{"compound": "CGeHfZr", "space_group": "P-6m2", "method": "rev-vdW-DF2", "unit cell volume (8 atoms) [Å³]": 128.8}
{"compound": "rock-salt AlSb", "space_group": "Fm-3m", "method": "PBE", "unit cell volume [Å³]": 190.7, "number of atoms in the cell": 8}
{"compound": "As4CoOs", "space_group": "C2/m", "method": "r²SCAN", "unit cell volume (24 atoms) [Å³]": 389.3}
{"compound": "LaPbZn", "space_group": "P6_3mc", "method": "optPBE-vdW", "unit cell volume [Å³]": 164.6, "number of atoms in the cell": 6}
{"compound": "Y5SeP4", "space_group": "R-3m", "method": "r²SCAN", "unit cell volume (hexagonal axes, 30 atoms) [Å³]": 694.2}
{"compound": "CHfN3Zr3", "space_group": "P3m1", "method": "optB88-vdW", "unit cell volume [Å³]": 98.86, "number of atoms in the cell": 8, "volume per atom [Å³]": 12.36}
{"compound": "MoO12Te3Y2", "space_group": "Pnma", "method": "r2SCAN+D4", "unit cell volume (Z = 4) [Å³]": 1008}
{"compound": "LuTiO3Br", "space_group": "C2/m", "method": "optB86b-vdW", "unit cell volume (Z = 4) [Å³]": 363.6, "volume per atom [Å³]": 15.15}